Computed values

LDA gives NbAu3 in P4/mmm, tetragonal a unit-cell volume of 67.01 Å³, a number of atoms in the cell of 4 and a volume per atom of 16.75 Å³.
r²SCAN predicts that Cu2HfS3 in P21/m, monoclinic has a unit-cell volume (Z = 2) of 228.5 Å³.
PBE predicts that CuMnS2 in R-3m, rhombohedral (remark: not the ground state) has a unit-cell volume (hexagonal axes) of 186.2 Å³, a number of atoms in the cell of 12 and a volume per atom of 15.52 Å³.
r²SCAN gives Y5ZnS4 in I4/m, tetragonal a unit-cell volume (20 atoms) of 438.4 Å³ and a volume per atom of 21.92 Å³.
r²SCANh gives Ra2ThTiO6 in Amm2, orthorhombic a unit-cell volume (20 atoms) of 341.0 Å³.
r²SCAN+rVV10 gives Bi7Mg5Te16 in R3m, rhombohedral a unit-cell volume (hexagonal axes, 84 atoms) of 2670 Å³.
r²SCAN predicts that Mo2IrB2 in Pnnm, orthorhombic has a unit-cell volume of 224.0 Å³, a number of formula units Z of 4 and a volume per atom of 11.20 Å³.
MACE-MPA-0 (machine-learned potential) predicts that IrWO5 in Amm2, orthorhombic has a unit-cell volume (14 atoms) of 191.5 Å³.
Stillinger-Weber (force field) predicts that Hg3Se2Te in P63mc, hexagonal has a unit-cell volume (Z = 2) of 359.0 Å³.
PET-OMAD-S (machine-learned potential) predicts that scheelite-type potassium pertechnetate in I41/a, tetragonal has a unit-cell volume (24 atoms) of 404.4 Å³.
r²SCAN predicts that IrCuAl6 in P4/mmm, tetragonal has a unit-cell volume of 114.8 Å³ and a number of atoms in the cell of 8.
PBE predicts that Zn3WN4 in Pmn21 has a unit-cell volume (16 atoms) of 200.5 Å³.
CHGNet 0.3.0 (machine-learned potential) predicts that ScGaZnO4 in R3m, rhombohedral has a unit-cell volume (hexagonal axes) of 245.2 Å³ and a number of formula units Z of 3.
rev-vdW-DF2 gives Ti2GeC MAX phase in P63/mmc a unit-cell volume (8 atoms) of 105.9 Å³ and a volume per atom of 13.24 Å³.
r²SCAN predicts that YRu3Si2 in P6/mmm, hexagonal has a unit-cell volume (6 atoms) of 95.76 Å³.
SCAN+rVV10 predicts that ordered In0.25Sc0.75N in R3m, rhombohedral has a unit-cell volume (hexagonal axes, 24 atoms) of 352.9 Å³.
r²SCAN gives PtCd3Ag in Cm, monoclinic a unit-cell volume of 183.5 Å³, a number of formula units Z of 2 and a volume per atom of 18.35 Å³.
MACE-MPA-0 (machine-learned potential) gives TiPdNiGa in F-43m a unit-cell volume (16 atoms) of 225.3 Å³.
r²SCAN predicts that Mg2Ni in I4/mcm has a unit-cell volume of 201.6 Å³ and a number of formula units Z of 4.
HSE12s+SOC gives Co4PtAl5 in P4/mmm, tetragonal a unit-cell volume of 116.4 Å³, a number of atoms in the cell of 10 and a volume per atom of 11.64 Å³.
MACE-MPA-0 (machine-learned potential) gives ordered Ba0.5Sr0.5HN in Amm2, orthorhombic a unit-cell volume (12 atoms) of 206.5 Å³.
LDA predicts that thallium indium disulfide-II in R-3m, rhombohedral has a unit-cell volume (hexagonal axes, Z = 3) of 270.6 Å³.
PBE+SOC gives AlSb (aluminum antimonide) a unit-cell volume (Z = 4) of 242.2 Å³.
r²SCAN gives Gd6Si3B in Amm2 a unit-cell volume of 466.0 Å³ and a number of formula units Z of 2.